orthorhombic MnTaC2 (Amm2); DFT-PBEsol (remark: another spin order may be lower); magnetic moment 0.81 μB per formula unit
orthorhombic LiBeSbO4 (Imma); DFT-r2SCAN; total magnetic moment 0.00 μB/formula unit
tetragonal CaFe2Se4 (I422); DFT-r2SCAN; total spin moment per formula unit 0.00 μB
cubic terbium dialuminide (Fd-3m); BEEF-vdW (remark: 4f moments left out); net magnetic moment 0.00 μB per formula unit
TaMnB (P-62m); DFT-PBE; total magnetic moment 0.00 μB per formula unit
hexagonal AlHf4N3 (P63/mmc); r²SCAN+rVV10; net magnetisation per formula unit 0.00 μB
trigonal MnFeN2 (P-3m1); DFT-r2SCAN; magnetic moment 0.98 μB per formula unit
ZrTi3CrMn3Fe4 (Cm); DFT-r2SCAN; magnetic moment 10.50 μB/formula unit
RaNp(PO4)2 (C2/c); r²SCAN+U; magnetic moment 0.00 μB/formula unit
cubic MnCu2Ga (F-43m); rSCAN (remark: another spin order may be lower); magnetic moment per formula unit 3.68 μB
rhombohedral BaCd2(PO4)2 (R-3); DFT-r2SCAN; net magnetisation per formula unit 0.00 μB
cubic Ba2InVO6 (Fm-3m); DFT-r2SCAN; total spin moment per formula unit 0.00 μB
TaNb2VO8 (P-1); DFT-r2SCAN (remark: another spin order may be lower); magnetic moment 3.97 μB per formula unit
rhombohedral Ba6Lu2W3O18 (R-3m); DFT-r2SCAN; net magnetic moment 0.00 μB/formula unit
monoclinic TlSbO2 (C2/c); r²SCAN+rVV10; magnetic moment per formula unit 0.00 μB
tetragonal Ba3Np2Hf2O13 (I4/mmm); DFT-r2SCAN; net moment 0.00 μB/formula unit